{"compound": "Ag5Cu2F12", "space_group": "C2/m", "method": "r2SCAN meta-GGA", "conventional cell volume (38 atoms) [Å³]": 517.2}
{"compound": "HfZr3Ag2", "space_group": "P4mm", "method": "r2SCAN meta-GGA", "unit-cell volume [Å³]": 126.6, "number of atoms in the cell": 6, "volume per atom [Å³]": 21.10}
{"compound": "RbMnPuS3", "space_group": "#63", "method": "r2SCAN+rVV10", "volume of the conventional unit cell [Å³]": 635.0, "number of formula units Z": 4}
{"compound": "LaYPdGa", "space_group": "#38", "method": "r2SCAN+SOC", "unit cell volume (8 atoms) [Å³]": 201.2}
{"compound": "MnRh5Co2", "space_group": "#139", "method": "MACE-MPA-0 (machine-learned potential)", "unit cell volume [Å³]": 215.3, "number of formula units Z": 2}
{"compound": "CaMg2", "space_group": "#191", "method": "MACE-MPA-0 (machine-learned potential)", "unit cell volume [Å³]": 87.50, "number of atoms in the cell": 3, "volume per atom [Å³]": 29.17}
{"compound": "MgAl4", "space_group": "#12", "method": "DFT (PBEsol)", "cell volume V [Å³]": 172.6, "number of atoms in the cell": 10, "volume per atom [Å³]": 17.26}
{"compound": "stannic selenide (SnSe2)", "space_group": "#166", "method": "optB88-vdW", "cell volume V (hexagonal axes) [Å³]": 247.0, "number of atoms in the cell": 9, "volume per atom [Å³]": 27.44}
{"compound": "Cs2V5O13", "space_group": "#107", "method": "r2SCAN+U", "unit-cell volume (40 atoms) [Å³]": 716.0}
{"compound": "InTi5Se2S6", "space_group": "#12", "method": "r2SCAN meta-GGA", "volume of the conventional unit cell [Å³]": 541.5, "number of atoms in the cell": 28}
{"compound": "MnFeNi10", "space_group": "C2/m", "method": "r2SCAN+rVV10", "unit cell volume [Å³]": 257.4, "number of formula units Z": 2}
{"compound": "BaCaSc6Au8Ge8", "space_group": "#143", "method": "r2SCAN meta-GGA", "volume of the conventional unit cell (72 atoms) [Å³]": 1454, "volume per atom [Å³]": 20.19}